| formula | symmetry | theory | result |
|---|---|---|---|
| cubic PbSe<sub>2</sub> | Pa-3, no. 205 | r2SCAN+rVV10 | unit-cell volume 370.0 Å³; number of formula units Z 4 |
| cubic NaBa<sub>2</sub>O<sub>6</sub>Br | Fm-3m, no. 225 | PBEsol | unit-cell volume (Z = 4) 541.8 Å³ |
| triclinic C<sub>12</sub>H<sub>18</sub>Cl<sub>3</sub>NO<sub>2</sub>Si<sub>2</sub>Ti | P-1, no. 2 | r2SCAN+rVV10 | unit-cell volume 901.7 Å³; number of atoms in the cell 78; volume per atom 11.56 Å³ |
| tetragonal Ga<sub>2</sub>SbSe | P4/mmm, no. 123 | r2SCAN | unit-cell volume 88.57 Å³; number of formula units Z 1 |
| tetragonal Ba<sub>2</sub>ZrTiO<sub>6</sub> | P4mm, no. 99 | PET-MAD-S 1.6 (machine-learned potential) | unit-cell volume 139.4 Å³; number of formula units Z 1 |
| tetragonal TlBaAg<sub>2</sub>Te<sub>4</sub> | I4mm, no. 107 | r2SCAN | unit-cell volume (Z = 2) 501.4 Å³ |
| tetragonal Sc<sub>2</sub>RuNi | P4/mmm, no. 123 | r2SCAN | unit-cell volume 63.77 Å³; number of atoms in the cell 4; volume per atom 15.94 Å³ |
| Mn2Ge3O8 | C2/m | r2SCAN+U | unit-cell volume 279.0 Å³; number of formula units Z 2 |